[r²SCAN+rVV10] Sn0.38In0.35Si0.27O1.825 glass (remark: a learned potential made the glass; this method failed its lab check; its conductivities tend to be low): thermal conductivity at 300 K from Allen-Feldman theory = 0.669 W m-1 K-1, thermal diffusivity D at T = 300 K = 0.290 mm²/s
[r²SCAN+rVV10] Ge47Se17Te36 glass (remark: a learned potential made the glass; this method failed its lab check; its conductivities tend to be low): thermal conductivity at 300 K from Allen-Feldman theory = 0.165 W m-1 K-1, thermal diffusivity D at T = 300 K = 0.122 mm²/s
[r²SCAN+rVV10] Zn0.5In0.39Sn0.11O1.305 glass (remark: a learned potential made the glass; this method failed its lab check; its conductivities tend to be low): thermal conductivity at 300 K from Allen-Feldman theory = 0.767 W m-1 K-1, thermal diffusivity D at T = 300 K = 0.297 mm²/s
[r²SCAN+rVV10] Si0.68N0.32 glass (mass density 2.447 g cm⁻³) (remark: a learned potential made the glass; this method failed its lab check; its conductivities tend to be low): thermal conductivity at 300 K from Allen-Feldman theory = 0.846 W m-1 K-1, thermal diffusivity D at T = 300 K = 0.478 mm²/s
[r²SCAN+rVV10] As27Sb23Se50 glass (remark: a learned potential made the glass; this method failed its lab check; its conductivities tend to be low): thermal conductivity at 300 K from Allen-Feldman theory = 0.162 W m-1 K-1, thermal diffusivity D at T = 300 K = 0.119 mm²/s
[r²SCAN+rVV10] Zn0.65Al0.14Si0.13Sn0.08O1.28 glass (remark: a learned potential made the glass; this method failed its lab check; its conductivities tend to be low): thermal conductivity at 300 K from Allen-Feldman theory = 0.734 W m-1 K-1, thermal diffusivity D at T = 300 K = 0.285 mm²/s
[r²SCAN+rVV10] Bi0.5Ti0.5O1.75 glass (remark: a learned potential made the glass; this method failed its lab check; its conductivities tend to be low): thermal conductivity at 300 K from Allen-Feldman theory = 0.716 W m-1 K-1, thermal diffusivity D at T = 300 K = 0.311 mm²/s
[r²SCAN+rVV10] Al0.51Mg0.29Y0.2OxNy glass (N/(N+O) = 0.11) (remark: a learned potential made the glass; this method failed its lab check; its conductivities tend to be low): thermal conductivity at 300 K from Allen-Feldman theory = 1.16 W m-1 K-1, thermal diffusivity D at T = 300 K = 0.482 mm²/s
[r²SCAN+rVV10] Ge31Se32Te37 glass (remark: a learned potential made the glass; this method failed its lab check; its conductivities tend to be low): thermal conductivity at 300 K from Allen-Feldman theory = 0.132 W m-1 K-1, thermal diffusivity D at T = 300 K = 0.107 mm²/s
[r²SCAN+rVV10] In0.41Si0.24Ga0.22Sn0.13O1.685 glass (remark: a learned potential made the glass; this method failed its lab check; its conductivities tend to be low): thermal conductivity at 300 K from Allen-Feldman theory = 0.662 W m-1 K-1, thermal diffusivity D at T = 300 K = 0.287 mm²/s
[r²SCAN+rVV10] Zn0.6Sn0.23In0.17O1.315 glass (remark: a learned potential made the glass; this method failed its lab check; its conductivities tend to be low): thermal conductivity at 300 K from Allen-Feldman theory = 0.809 W m-1 K-1, thermal diffusivity D at T = 300 K = 0.307 mm²/s
[r²SCAN+rVV10] Al0.57Si0.36P0.07O1.75 glass (remark: a learned potential made the glass; this method failed its lab check; its conductivities tend to be low): thermal conductivity at 300 K from Allen-Feldman theory = 0.994 W m-1 K-1, thermal diffusivity D at T = 300 K = 0.501 mm²/s
[r²SCAN+rVV10] As20Ge24Te56 glass (remark: a learned potential made the glass; this method failed its lab check; its conductivities tend to be low): thermal conductivity at 300 K from Allen-Feldman theory = 0.128 W m-1 K-1, thermal diffusivity D at T = 300 K = 0.105 mm²/s
[r²SCAN+rVV10] amorphous Ge22Te78 oxide (remark: a learned potential made the glass; this method failed its lab check; its conductivities tend to be low): thermal conductivity at 300 K from Allen-Feldman theory = 0.489 W m-1 K-1, thermal diffusivity D at T = 300 K = 0.236 mm²/s
[r²SCAN+rVV10] amorphous Zr65Ba19Ti16 oxide (remark: a learned potential made the glass; this method failed its lab check; its conductivities tend to be low): thermal conductivity at 300 K from Allen-Feldman theory = 0.823 W m-1 K-1, thermal diffusivity D at T = 300 K = 0.357 mm²/s
[r²SCAN+rVV10] Ge14Sb33Te53 glass (remark: a learned potential made the glass; this method failed its lab check; its conductivities tend to be low): thermal conductivity at 300 K from Allen-Feldman theory = 0.162 W m-1 K-1, thermal diffusivity D at T = 300 K = 0.135 mm²/s
[r²SCAN+rVV10] B–N–H glass (57 at.% B, 38 at.% N and 5 at.% H, mass density 3.420 g cm⁻³) (remark: a learned potential made the glass; the glass is under strong stress; this method failed its lab check; its conductivities tend to be low): thermal conductivity at 300 K from Allen-Feldman theory = 2.45 W m-1 K-1, thermal diffusivity D at T = 300 K = 0.984 mm²/s
[r²SCAN+rVV10] Si–N–H glass (34 at.% Si, 28 at.% N and 38 at.% H, mass density 1.779 g cm⁻³) (remark: a learned potential made the glass; this method failed its lab check; its conductivities tend to be low): thermal conductivity at 300 K from Allen-Feldman theory = 0.491 W m-1 K-1, thermal diffusivity D at T = 300 K = 0.316 mm²/s
[r²SCAN+rVV10] Nb0.19Ti0.12Ta0.06Te0.63O2.125 glass (remark: a learned potential made the glass; this method failed its lab check; its conductivities tend to be low): thermal conductivity at 300 K from Allen-Feldman theory = 0.625 W m-1 K-1, thermal diffusivity D at T = 300 K = 0.293 mm²/s
[r²SCAN+rVV10] amorphous Zn80Ge20 oxide (remark: a learned potential made the glass; this method failed its lab check; its conductivities tend to be low): thermal conductivity at 300 K from Allen-Feldman theory = 0.699 W m-1 K-1, thermal diffusivity D at T = 300 K = 0.270 mm²/s
[r²SCAN+rVV10] As31Ge16Se53 glass (remark: a learned potential made the glass; this method failed its lab check; its conductivities tend to be low): thermal conductivity at 300 K from Allen-Feldman theory = 0.147 W m-1 K-1, thermal diffusivity D at T = 300 K = 0.110 mm²/s
[r²SCAN+rVV10] Si26Te74 glass (remark: a learned potential made the glass; this method failed its lab check; its conductivities tend to be low): thermal conductivity at 300 K from Allen-Feldman theory = 0.118 W m-1 K-1, thermal diffusivity D at T = 300 K = 0.109 mm²/s
[r²SCAN+rVV10] B-Si glass (40 at.% Si, balance B, mass density 2.282 g cm⁻³) (remark: a learned potential made the glass; this method failed its lab check; its conductivities tend to be low): thermal conductivity at 300 K from Allen-Feldman theory = 0.803 W m-1 K-1, thermal diffusivity D at T = 300 K = 0.388 mm²/s
[r²SCAN+rVV10] As50Sb14Se36 glass (remark: a learned potential made the glass; this method failed its lab check; its conductivities tend to be low): thermal conductivity at 300 K from Allen-Feldman theory = 0.145 W m-1 K-1, thermal diffusivity D at T = 300 K = 0.105 mm²/s